[SevenNet-l3i5 (machine-learned potential)] RhCo [P6̄m2]: unit cell volume = 25.11 Å³, number of atoms in the cell = 2, volume per atom = 12.55 Å³
[MACE-MPA-0 (machine-learned potential)] MgZrRh [P4/nmm]: conventional cell volume = 109.8 Å³, number of atoms in the cell = 6
[r²SCAN+U] delafossite CuCoO₂ [R3̄m]: unit cell volume (hexagonal axes, Z = 3) = 117.7 Å³, volume per atom = 9.810 Å³
[MACE-MPA-0 (machine-learned potential)] RbNa₂H₃ [Immm]: conventional cell volume (12 atoms) = 221.9 Å³
[PBEsol+D3(BJ)] HgZnSSe [Pmm2]: unit cell volume = 91.35 Å³, number of atoms in the cell = 4
[r²SCAN+rVV10] Nb2Te [P4/nmm]: unit cell volume = 129.5 Å³, number of atoms in the cell = 6
[vdW-DF] α-magnesium hydride [P4₂/mnm]: volume of the conventional unit cell = 63.24 Å³, number of formula units Z = 2, volume per atom = 10.54 Å³
[DFT-PBEsol] Fe4Se3Te [Pmm2]: volume of the conventional unit cell (8 atoms) = 122.9 Å³
[r²SCAN+D3(BJ)] Bi₂Sb₂STe₅ [P2/m]: cell volume = 322.9 Å³, number of formula units Z = 1
[DFT-r2SCAN] ScCoAsTe [P3m1]: conventional cell volume = 88.88 Å³, number of atoms in the cell = 4
[MACE-MPA-0 (machine-learned potential)] CsCl-type cobalt monosilicide [Pm3̄m]: unit cell volume = 20.81 Å³, number of formula units Z = 1
[rev-vdW-DF2] Hf₂AuC [R3m]: volume of the conventional unit cell (hexagonal axes, Z = 3) = 194.7 Å³
[DFT-r2SCAN] Li2CuP [P63/mmc]: unit cell volume (Z = 2) = 107.0 Å³
[PET-OMAD-S (machine-learned potential)] Al₄PAs₂Sb [P4̄m2]: volume of the unit cell = 189.2 Å³, number of atoms in the cell = 8
[WC] SrCa₂Au₃ [P4/mmm]: unit cell volume = 144.5 Å³, number of formula units Z = 1
[GFN1-xTB (tight binding)] GaAs [P63/mmc]: unit cell volume = 79.19 Å³, number of atoms in the cell = 4
[OFR2] AlFe₂Si [Fm3̄m]: unit-cell volume = 170.4 Å³, number of formula units Z = 4, volume per atom = 10.65 Å³
[DFT-r2SCAN] TlVO3 [Pbcm]: conventional cell volume = 333.2 Å³, number of atoms in the cell = 20
[DFT-r2SCAN] Mg₃₂MnPt₁₆Sn₁₅ [Fmm2]: unit cell volume (256 atoms) = 4972 Å³, volume per atom = 19.42 Å³
[DFT-r2SCAN] ZrTi5C6 [P4/mmm]: unit-cell volume = 128.3 Å³, number of formula units Z = 1
[DFT-r2SCAN] Mg₃Pd₄Au [Cmmm]: unit-cell volume (Z = 2) = 251.0 Å³, volume per atom = 15.69 Å³
[SevenNet-l3i5 (machine-learned potential)] Ba₂SrSn₂O₇ [I4/mmm]: cell volume V (24 atoms) = 376.8 Å³
[SOGGA] InGa₂AlSb₄ [I4̄]: unit-cell volume = 477.1 Å³, number of formula units Z = 2, volume per atom = 29.82 Å³
[r²SCAN+rVV10] CsPrTeBr₂ [Pnma]: unit cell volume = 776.6 Å³, number of formula units Z = 4, volume per atom = 38.83 Å³
[r²SCAN+rVV10] Ag₈Cd₃ZnSi₄Te₈Se₈ [C2]: unit cell volume = 1762 Å³, number of formula units Z = 2
[RPBE] GaBPSb [P3m1]: cell volume V = 80.45 Å³, number of formula units Z = 1, volume per atom = 20.11 Å³
[DFT-r2SCAN] Ti₂TaVSi₄ [Pmmm]: cell volume V = 115.0 Å³, number of atoms in the cell = 8
[r²SCAN+U] LiCoSbO₄ [P2₁/m]: volume of the conventional unit cell = 167.4 Å³, number of formula units Z = 2
[DFT (LDA)] MgCd₂S₃ [I4̄m2]: volume of the conventional unit cell (Z = 2) = 277.2 Å³
[PBE+U] Sc₂V₃BiO₉ [Cmc2₁]: volume of the conventional unit cell (Z = 4) = 745.2 Å³
[DFT-PBE] breithauptite (NiSb) [P63/mmc]: volume of the unit cell (4 atoms) = 70.68 Å³, volume per atom = 17.67 Å³
[DFT-HSE06] Rb₂Li₄Ac₂BiSb₃ [Cm]: cell volume = 778.4 Å³, number of atoms in the cell = 24